Calculated properties

Mg₄Zn₁₂Te₁₅Se(101̄) slab (#8) by r²SCAN -> surface energy 0.3 J/m²
NbPdPt (Cmcm) by r²SCAN -> states at Fermi level with spin-orbit coupling 0.48 per eV per atom
FePt₂Pd intermetallic (#123) by HSE (remark: not the ground state; without LO-TO splitting) -> highest zone-center phonon 256 cm⁻¹
Y6Zn5Sn (Immm) by r²SCAN -> absorption of a small sphere in water (400 to 700 nm) 15 μm²/μm³, absorption of a small sphere in water (700 to 1350 nm) 4.4 μm²/μm³